Crystal & Symmetry & Functional & Direction-averaged optical dielectric constant & Static refractive index n(0) averaged over directions & Optical anisotropy Δn (n_e − n_o) \\
\hline
MgZn4Te5 & I-4 & PBEsol & 8.225 & 2.868 & -0.002 \\